Computed values

BaCuZnGa2 (space group I-4m2) | DFT-LDA | density of states N(E) averaged over approximately E_F ± 0.2 eV: 0.637 states/eV per atom
LaAgW2O8 (silver lanthanum tungstate) (space group C2/m) | r²SCAN+SOC | valence-band spin splitting: 0.00 meV | linear-in-k valence-band spin-splitting parameter: 0.00 eV Å | conduction band spin-splitting energy: 0.00 meV | spin-splitting parameter α of the conduction band: 0.00 eV Å
NaZrTi4NbSi10As2 (space group Amm2) | DFT (PBEsol) | formation energy from the elements: -0.66 eV/atom
RbPaSe2Cl (space group P21/m) | r²SCAN+rVV10 | V_zz(Rb): -2.15 ×10²¹ V/m² | electric field gradient asymmetry η at the rubidium nucleus: 0.22 | Rb quadrupolar coupling magnitude: 6.95 MHz | highest-frequency Rb NQR line: 3.50 MHz | V_zz(Cl): 3.39 ×10²¹ V/m² | electric field gradient asymmetry η at the chlorine nucleus: 0.15
glassy 42.6Ta2O5-21.3Ga2O3-36.1ZnO (mol%) | r²SCAN+rVV10 (remark: a learned potential made the glass) | harmonic heat capacity at 500 K: 0.408 J g⁻¹ K⁻¹ | harmonic heat capacity at 600 K: 0.423 J g⁻¹ K⁻¹
Tl2YGaBr6 (space group R3) | r²SCAN+rVV10 | DOS effective mass m_d* of the conduction band: 1.9 mₑ | conduction-band effective DOS at 300 K: 6.4e+19 per cm³ | splitting between the lowest and second-lowest conduction bands: 0.42 eV | hole mass: 1.1 mₑ | hole density-of-states effective mass: 1.3 mₑ | effective density of states in the valence band at 300 K: 3.8e+19 per cm³
NH4CsF2 (space group Pnma), mobile electrons | r²SCAN+SOC | maximum power factor per unit relaxation time (PF/τ) at 300 K: 3.0 ×10¹⁰ W/(m K² s) | maximum power factor per unit relaxation time (PF/τ) at 600 K: 8.5 ×10¹⁰ W/(m K² s) | maximum power factor per unit relaxation time (PF/τ) at 900 K: 15 ×10¹⁰ W/(m K² s)
La8Ac3TlPo12 (space group P-3m1), wavelength: 633, thickness: 10 | r2SCAN meta-GGA | smallest eigenvalue of the plasma frequency tensor: 2.31 eV | second-largest principal plasma energy ħω_p as a fraction of the largest: 1 | 633 nm reflectivity: 18 % | plasmonic FOM (−Re ε/Im ε) at 633 nm: 0.00 | CIELAB L*: 46 | colour coordinate a*: 8